Simulation summary

According to r2SCAN, tetragonal MgYCa$_{2}$ [P4mm] has a main component V$_{zz}$ of the EFG tensor at Y of 2.19 ×10²¹ V/m², a quadrupole asymmetry parameter for yttrium of 0.22, a main component V$_{zz}$ of the EFG tensor at Mg of 0.44 ×10²¹ V/m², a quadrupole asymmetry parameter for magnesium of 0.39, a size of the Mg NMR quadrupolar coupling C$_{Q}$ of 2.13 MHz and a max. NQR freq. (Mg) of 0.623 MHz.
At the r2SCAN level, RbFeCl₃ [No. 221] (+0.75% uniaxial deformation along [001]) (remark: doubtful: the cell isn't fully relaxed) shows a net magnetic moment μ of 0.0 Bohr magnetons per atom.
At the r²SCAN+rVV10 with HSE06 band edges level, a copper(111) [Fm$\bar{3}$m] contact to boron phosphate (100) [I$\bar{4}$] (remark: this method failed a lab check: a barrier's change between two metals on one substrate) shows a Φ$_{Bn}$ of 2.28 eV and a Φ$_{Bp}$ of 7.35 eV.
According to r²SCAN shifted to the HSE06 gap, monoclinic InNaAs$_{2}$O$_{7}$ [C2/c] has an optical absorption edge at 1 μm⁻¹ (direct transitions only) of 5.07 eV, a computed absorption onset relative to the band gap of 0.44 eV, an optical absorption edge at 10 μm⁻¹ (direct transitions only) of 5.93 eV, an α at 589 nm (direct transitions only) of 0.00 per μm and a η$_{max}$ of an ideal 0.5 μm thick solar cell (direct transitions only) of 0.0 %.
At the r²SCAN shifted to the HSE06 gap level, Ca2ZnO3 [Immm] shows a refractive index in the long-wavelength limit of 1.92, an electronic contribution to the dielectric constant of 3.68, a n at 589 nm of 1.95, a long-wavelength Δn of 0.024, a birefringence Δn at 589 nm of 0.026 and a constringence of 36.
According to r2SCAN, the (001) surface plane of monoclinic mercury(II) molybdate [C2/c] has a surface energy per unit area of 0.5 J/m2.
According to r2SCAN, tetragonal NiCoCaSi$_{2}$ [I$\bar{4}$m2] has an E$_{form}$ of -0.6 eV per atom.
At the r2SCAN level, α-Ta2C [P-3m1] shows a square root of the per-axis mean-square displacement (MSD) of Ta at 0 K of 0.025 Å and a square root of the per-axis mean-square displacement (MSD) of C at 0 K of 0.048 Å.
At the HSE06 level, orthorhombic calcium hafnate shows a computed band-gap energy of 6.2 eV.
According to LDA, cubic GaNi$_{4}$Si$_{7}$ [P$\bar{4}$3m] has an E$_{form}$ of -0.5 eV per atom.
At the r²SCAN+rVV10 level, monoclinic NpY$_{2}$Tl$_{3}$Te$_{6}$ [C2/m] shows a hole mass 2° off the ab-plane normal of 0.21 m_e, a hole effective mass along b of 0.35 m_e and a hole mass 2° off the a-axis of 0.36 m_e.
According to r²SCAN+rVV10, amorphous Sn–In–W–O (17.7 at.% Sn, 14.3 at.% In, 2.8 at.% W and 65.2 at.% O) (remark: a learned potential made the glass) has a c$_{v}$ (harmonic, 500 K) of 0.421 J/g·K and a c$_{v}$ (harmonic, 600 K) of 0.435 J/g·K.
At the r²SCAN+rVV10 level, K3PmDy2S6 [C2/m] shows a cell volume per atom of 26 Å³ per atom.
At the r2SCAN level, hexagonal Au$_{15}$Pt [P$\bar{6}$m2] shows a L* (CIELAB colour) of 81, a colour parameter a* of 3, a color parameter b* of 6 and a CIELAB chroma of 7.
According to PBEsol, hexagonal strontium digallide [P6$_{3}$/mmc] has a cell volume per atom of 23 Å³ per atom.
According to r²SCAN+rVV10, cubic AlInNaKF$_{6}$ [F$\bar{4}$3m] has an elastic shear modulus of 23 GPa and an E-modulus of 61 GPa.
At the r2SCAN level, Rb3(B12H12)Cl [R-3m] shows an elastic stiffness constant C$_{11}$ of 32.1 GPa, an elastic stiffness constant C$_{12}$ of 11.6 GPa, an elastic stiffness constant C$_{13}$ of 10.8 GPa, an elastic stiffness constant C$_{33}$ of 28.4 GPa, an elastic stiffness constant C$_{44}$ of 14.7 GPa and an elastic stiffness constant C$_{14}$ of 0.7 GPa.
According to r2SCAN, VRh [Cmmm] has a volumetric mass density of 9.45 g/cm3 and a cohesive energy E$_{c}$ of 5.49 eV per atom.
At the r2SCAN level, trigonal Pt$_{2}$YO$_{6}$ [P$\bar{3}$1m] shows a modulus of the Pt atomic spin moment with SO coupling of 0.09 Bohr magnetons and a total spin moment (SOC included) of 0.54 μB per formula unit.
At the r²SCAN+rVV10 level, Cs3RbSc2Br9 [P-3m1] shows a cell volume per atom of 37 Å³ per atom.
According to r²SCAN+SOC, hexagonal close-packed nickel has a spin-only saturation magnetization μ₀M_s of 0.77 T. Measurements on Ni (Fm-3m) find a saturation magnetisation of 0.63 T (0 K).
According to r2SCAN, rhombohedral Be$_{4}$BO$_{4}$N [R3m] has a volumetric mass density of 3.13 g/cm3 and a cohesive energy E$_{c}$ of 6.34 eV per atom.
According to r²SCAN+rVV10, monoclinic C$_{4}$H$_{5}$N$_{2}$O$_{3}$P [P2$_{1}$/c] has an E$_{form}$ of -0.6 eV per atom.
At the PET-OMAD-S (machine-learned potential) level, rhombohedral In$_{5}$SbAlN$_{7}$ [R3m] shows a lowest zone-centre optic mode frequency (negative when imaginary) of -68.91 1/cm.